* Y5Ru2Au (I4/mcm): r²SCAN average Bader volume of Y 18.3 Å3, average Bader volume of Ru 31.2 Å3, average Bader volume of Au 40.3 Å3
* KMgPO4 (P21): r²SCAN crystallographic density D_x 2.59 g/cc, energy relative to the most stable decomposition products -24 meV/atom, atomisation energy per atom 5.19 eV/atom
* WRuPtPd (Pmmm): PET-MAD-S 1.6 (machine-learned potential) volume 14.7 Å³/atom
* MoRu3 (Imm2): r²SCAN reflectance at a wavelength of 450 nm 68 %, reflectance at a wavelength of 550 nm 67 %, reflectance at a wavelength of 633 nm 67 %, reflectance at a wavelength of 650 nm 67 %
* zircon-type thulium(III) phosphate: PBEsol (remark: the highest polar mode's) zone-center TO phonon frequency 1045 cm⁻¹
* CuMg7O8 (P4/mmm): r²SCAN Fermi-level DOS projected onto Cu 3d orbitals (per eV per Cu atom) 0.65, Fermi-level DOS projected onto O 2p orbitals (per eV per O atom) 0.047
* AgCu9Be5Si5Te20 (I-4), H(i): r2SCAN+rVV10, against HSE06's band edges donor level below the CBM 1.05 eV, acceptor CTL w.r.t. VBM 0.37 eV, deepest defect energy level (above the VBM or below the CBM, whichever is closer) 0.37 eV, formation energy of H_i⁺ at the VBM 1.53 eV
* barium digermanate (Cmce), O(i): r2SCAN with HSE06 band edges (remark: further charges may be stable) zero-phonon line (ZPL) for hole capture at q = -2 2.08 eV, d_FC (hole capture, initial charge state -2) 0.89 eV, classical barrier for nonradiative hole capture in charge state -2 0.39 eV, PL peak position for radiative hole capture by the -2 charge state 1.19 eV